According to BEEF-vdW, SrCu2O2 [I41/amd] has an energy of formation of -1.4 eV per atom.

At the r2SCAN+rVV10 with HSE06 band edges level, the monoclinic Nb2O5(100)/rhombohedral Sb2TeSe2(0001) heterointerface shows a valence offset (film less substrate) of -3.49 eV.

According to r2SCAN+rVV10, Be(NH3)4Cl2 [Pna2_1] has a mean electron mass of 0.46 electron masses.

At the r2SCAN level, PrNdZn2Sb2O2 [P4mm] shows an energy of formation of -1.8 eV per atom.

According to r2SCAN+rVV10, F-43m AlSb(110) on I-42d CuAlTe2(110), fit 2 has a work of separation of 0.57 J/m², a shortest distance across of 2.31 Å and an interface dipole of -0.02 eV.

At the PET-OMat-S (machine-learned potential) level, the MgCd3HgTe5 (010) surface [Cm] (6.9 Å thick film) shows a surface energy of 0.2 J/m².

At the r2SCAN + spin-orbit coupling level, BiAs2S4 [P1] (remark: The undoped crystal's own electrons and holes change the coefficient by 10 μV/K or more up to 10¹⁸ per cm³ at 900 K, and the second set's often at heavier doping and lower temperature too. Those values hang on the gap, and on giving electrons and holes the same relaxation time. r2SCAN usually makes a gap too narrow. HSE06 gives these bands a gap of 1.36 eV) shows a undoped Seebeck coefficient (600 K) of -218 μV/K and a undoped Seebeck coefficient (900 K) of -186 μV/K.

According to SevenNet-l3i5 (machine-learned potential), Ti3Ir2PdGaAl2 [Amm2] (remark: without LO-TO splitting) has a top optical phonon of 328 cm⁻¹.

According to r2SCAN, TiTa2Se4 [C2/m] has an energy of formation of -1.0 eV per atom.

At the HISS level, MgCd2Zn2O5 [R3m] shows a volume of 13 Å³ per atom.

At the PBEsol level, a neutral N vacancy (site 3 of 5) in Ga5AlN5P [Cm] (36-atom cell) shows a density of states within about 0.4 eV of the Fermi level of 0.091 states/eV per atom.

At the PBE0 level, fcc Rh shows an elastic constant C33 of 479 GPa, an elastic constant C44 of 216 GPa and an elastic constant C66 of 216 GPa. When it is measured, the C44 is 184 GPa (single crystal).

At the r2SCAN shifted to the HSE06 gap + spin-orbit coupling level, Fr2LiBiI6 [Fm-3m] shows a direct absorption at 589 nm of 0.90 per μm and an efficiency of an ideal solar cell 0.5 μm thick by direct absorption of 19.4 %.

According to HSE06+D3(BJ), S substituting for Se in InGa3Te3Se [P3m1] (1 in 4) has a theoretical widest gap near the Fermi level of 1.180 eV and a theoretical gap between filled and empty levels of 1.180 eV.

According to r2SCAN+rVV10, SnPbCd2Br4I4 [P-1] (+1.5% (100) biaxial strain) has a longest distance from Sn to its first shell of neighbours of 3.188 Å and a strain normal to the (100) plane of -0.773 %.

According to r2SCAN, Ti3Ir4Zn [Pmma] has an energy of formation of -0.8 eV per atom.